{"compound": "ZnH4C4O4", "space_group": "C2", "method": "GGA-PBE", "volume of the unit cell [Å³]": 296.7, "number of atoms in the cell": 26}
{"compound": "Co6AgNi", "space_group": "P-6m2", "method": "PET-OMat-S (machine-learned potential)", "volume of the unit cell (8 atoms) [Å³]": 93.82}